| compound | symmetry | system | functional | remark | result |
|---|---|---|---|---|---|
| ScGa4AlAs6 | #156 | - | r2SCAN+rVV10+SOC | - | ΔE_f -0.55 eV atom⁻¹ |
| Sc2Mg2Cu3 | R-3m | - | r2SCAN | - | width of the hyperbolic region 0.00 eV; average imaginary part of the interband relative permittivity (800–2500 nm) 46 |
| ordered InP0.4As0.6 | #119 | - | PET-OMat-S (machine-learned potential) | without LO-TO splitting | maximum zone-center phonon frequency (no LO-TO splitting) 296 cm⁻¹ |
| Pd2Pt3Zn3 | #71 | - | r2SCAN | - | unscreened plasma frequency 4.41 eV; v_F,rms 5.34 ×10⁵ m/s; electrical resistivity times electron MFP 15.6 ×10⁻¹⁶ Ω m²; minimum unscreened plasma frequency 3.77 eV; Drude plasma energy (maximum over directions) 5.15 eV; ρλ along the most favorable axis 13.2 ×10⁻¹⁶ Ω m² |
| C2H8Cl3CuN | #15 | - | r2SCAN+rVV10 | - | mean net atomic charge of N from Bader analysis -1.11 e; mean net atomic charge of H from Bader analysis 0.18 e; mean net atomic charge of Cu from Bader analysis 0.99 e; mean net atomic charge of C from Bader analysis 0.26 e; mean net atomic charge of Cl from Bader analysis -0.60 e |
| ordered In0.25Ga0.75N | #8 | nitrogen self-interstitial, equilibrated with the crystal's decomposition phases | r2SCAN with HSE06 band edges | - | formation energy ΔE_f with the Fermi level at the center of the bandgap 3.06 eV |
| FeS | #67 | absolute temperature 600 K | r2SCAN+rVV10 | - | median mean free path of heat-carrying phonons 27 nm; median v_g of heat-carrying phonons 3.0 km/s; median lifetime of the phonons responsible for heat conduction 7.9 ps |
| Al3As2Sb | P63mc | - | HSE06 | - | theoretical bandgap energy 1.42 eV |
| Ca5Au6Zn | #71 | - | r2SCAN | - | volume-normalized absorption cross section of a small nanosphere in water (400–700 nm) 31 μm²/μm³; volume-normalized absorption cross section of a small nanosphere in water (700–1350 nm) 5.3 μm²/μm³ |
| Be5BO5N | #156 | - | r2SCAN | - | mass density 3.11 g/cm^3; formation energy with respect to competing phases 62 meV per atom; E_coh 6.33 eV atom⁻¹ |
| BeCdSeTe | Pmm2 | - | HSE06 | - | theoretical bandgap energy 1.84 eV |
| melt-quenched amorphous O60La40 | - | phosphorus atom occupying an oxygen site, average over sites | HSE06 | this method missed its lab check; a learned potential made the glass; only 2 of 4 sites gave a value; often inside a band | E_t − E_V, vertical transition +1 → 0 4.91 eV; vertical transition level (+1 → 0), depth below the conduction band minimum -0.04 eV |